PBEsol+DMFT run on T′-La2CuO4 (space group I4/mmm), +2% biaxial strain in the (001) plane, other dimensions held (remark: doubtful: the run may have ended in a false, metastable or unconverged electronic or spin state) finished: Sommerfeld constant = 2.142 mJ/(mol K²)
PBEsol+DMFT run on HfTiCr6C4N4 (space group P-1) finished: Sommerfeld constant = 19.82 mJ/(mol K²)